{"formula": "strontium copper indium germanide Sr2Cu4InGe3", "sg": "P-4m2", "xc": "DFT (r2SCAN)", "absorption cross section per particle volume (C_abs/V) for a small sphere immersed in water, 400 to 700 nm [μm²/μm³]": 27, "absorption cross section per particle volume (C_abs/V) for a small sphere immersed in water, 700 to 1350 nm [μm²/μm³]": 5.8}